DFT results

- orthorhombic GaNbTi2 [#63]: DFT-r2SCAN cell volume V (16 atoms) 261.9 Å³
- YAgOS [R-3m]: SevenNet-l3i5 (machine-learned potential) cell volume (hexagonal axes, Z = 6) 426.4 Å³, volume per atom 17.77 Å³
- tetragonal Mn4KAs3 [#123]: r2SCAN+rVV10 volume of the conventional unit cell 171.8 Å³, number of atoms in the cell 8
- rhombohedral K3VO4·3H2O [#146]: DFT-r2SCAN volume of the conventional unit cell (hexagonal axes, 51 atoms) 701.8 Å³
- monoclinic Ag4CuPt [#12]: DFT-PBEsol volume of the unit cell (12 atoms) 185.6 Å³
- triclinic Co3La2SrO9 [#2]: r2SCAN+U conventional cell volume (15 atoms) 168.9 Å³, volume per atom 11.26 Å³
- monoclinic Mo2Ta2S5Te3 [#8]: PBE+D3(BJ) volume of the conventional unit cell 487.8 Å³, number of formula units Z 2, volume per atom 20.32 Å³
- orthorhombic Co3Si [#63]: DFT-r2SCAN cell volume 167.7 Å³, number of atoms in the cell 16, volume per atom 10.48 Å³